Calculated properties

antifluorite Li2Te (Fm-3m) by PET-MAD-S 1.6 (machine-learned potential) => conventional cell volume (12 atoms) 274.0 Å³
N3 Ti4 (Cmmm) by r²SCAN => conventional cell volume 150.1 Å³, number of atoms in the cell 14, volume per atom 10.72 Å³
O9 Pb3 Sn1 Ti2 (Cm) by DFT-LDA => unit-cell volume 372.3 Å³, number of formula units Z 2, volume per atom 12.41 Å³
Hf4 Te23 (C2/m) by r²SCAN+D4 => volume of the conventional unit cell 1916 Å³, number of formula units Z 2
F2 H1 La4 N3 (Pm) by PET-MAD-S 1.6 (machine-learned potential) => cell volume 173.5 Å³, number of atoms in the cell 10
C4 Hf2 Ta3 V1 (C2) by r²SCAN => volume of the unit cell (Z = 2) 266.4 Å³
LaMgAgZn (F-43m) by r²SCAN => volume of the unit cell 365.1 Å³, number of formula units Z 4, volume per atom 22.82 Å³
Ag8In3Au (R3m) by SG4 => cell volume (hexagonal axes) 682.5 Å³, number of atoms in the cell 36
Cs6OTeS (P3m1) by MACE-MPA-0 (machine-learned potential) => unit cell volume (9 atoms) 377.4 Å³
φ-AgIn2 by r²SCAN => volume of the conventional unit cell (Z = 4) 268.4 Å³, volume per atom 22.37 Å³
Cu1 In1 O8 W2 (C2/c) by r²SCAN => conventional cell volume 555.4 Å³, number of atoms in the cell 48
Ba9 Ca17 O27 Sn1 (P3m1) by r²SCAN0 => volume of the conventional unit cell (Z = 1) 864.5 Å³
HgFI (P-4m2) by DFT-LDA => conventional cell volume (6 atoms) 148.0 Å³
Ga1 Mg3 O1 (Pm-3m) by SevenNet-l3i5 (machine-learned potential) => unit-cell volume (5 atoms) 75.76 Å³
Ca4Be2As2S3 (P-3m1) by r²SCAN+rVV10 => unit cell volume 223.9 Å³, number of formula units Z 1
Cd1 Hg2 Mg1 S4 (P3m1) by HSE => volume of the conventional unit cell 401.6 Å³, number of atoms in the cell 16, volume per atom 25.10 Å³
Mn6Cr9O20 (Cm) by r²SCAN+U => unit-cell volume (140 atoms) 1515 Å³, volume per atom 10.82 Å³
MgSnN2 (P-6m2) by GGA-PBE => cell volume V (Z = 1) 53.21 Å³
Al6PAs5 (P3m1) by GGA-PBEsol => conventional cell volume (Z = 1) 269.1 Å³
Cu2 Hf1 Ta1 (P-6m2) by GGA-PBEsol => unit cell volume 62.74 Å³, number of atoms in the cell 4
Ga1 Ru4 Y4 (C2/m) by GGA-PBEsol => volume of the conventional unit cell (18 atoms) 371.2 Å³
Al1 As1 Ga1 Sb1 (Cm) by r²SCAN => conventional cell volume 167.6 Å³, number of formula units Z 2, volume per atom 20.95 Å³
BeAlSiO4(OH) (P21/c) by B3LYP => cell volume (36 atoms) 317.9 Å³, volume per atom 8.830 Å³
Hf1 Li1 Rh1 Si1 (F-43m) by HSE => cell volume (Z = 4) 226.4 Å³, volume per atom 14.15 Å³
La1 Nd1 O3 (P3m1) by MACE-MPA-0 (machine-learned potential) => unit cell volume (5 atoms) 80.37 Å³, volume per atom 16.07 Å³
Au3 Rb1 S2 (P-3m1) by r²SCAN+rVV10 => cell volume (6 atoms) 158.3 Å³
Ge1 O4 Si1 (Ima2) by rigid-ion Morse (force field) => cell volume V (24 atoms) 507.7 Å³
Mo1 Pt1 Ti2 (P4/mmm) by GAM => unit cell volume 63.31 Å³, number of formula units Z 1
O1-nickel(IV) oxide (P-3m1) by PBE+D3(BJ) => unit cell volume (3 atoms) 30.20 Å³
PtPdSi (Pm) by SevenNet-l3i5 (machine-learned potential) => volume of the unit cell (9 atoms) 132.0 Å³
La2NiCuGe2 (P-6m2) by GGA-PBEsol => cell volume V (Z = 1) 125.8 Å³
Ag2 Ca1 Sb2 Sr3 (P-4m2) by GGA-PBEsol => conventional cell volume 231.5 Å³, number of atoms in the cell 8